Simulation summary

InSc₄N₃ [P6₃/mmc] by r2SCAN meta-GGA => line resistivity at 8 nm linewidth and 300 K (square cross-section, r2SCAN with any spin-orbit coupling correction) 21.4 μΩ cm, electron Drude lifetime τ_D at T = 300 K from r2SCAN, with spin–orbit correction if any 21.2 fs, r2SCAN Ziman electron-phonon resistivity at 77 K, SOC-corrected where applicable 1.89 μΩ cm, unscreened free-carrier plasma energy (r2SCAN meta-GGA, any SOC correction included) 3.84 eV, temperature coefficient of the phonon-limited resistivity at 300 K 0.419 % per K, ratio of worst-direction to best-direction resistivity in r2SCAN, after any SOC correction 20.78
Heusler GaCu₂Sc by r2SCAN meta-GGA => line resistivity at 8 nm linewidth and 300 K (square cross-section, r2SCAN with any spin-orbit coupling correction) 28.5 μΩ cm, electron Drude lifetime τ_D at T = 300 K from r2SCAN, with spin–orbit correction if any 10.7 fs, resistivity due to phonon scattering at 77 K, calculated with Ziman's formula 3.24 μΩ cm, unscreened free-carrier plasma energy (r2SCAN meta-GGA, any SOC correction included) 5.10 eV, d ln ρ_e-ph/dT at T = 300 K (r2SCAN, SOC-corrected where applicable) 0.355 % per K, ratio of worst-direction to best-direction resistivity in r2SCAN, after any SOC correction 1.00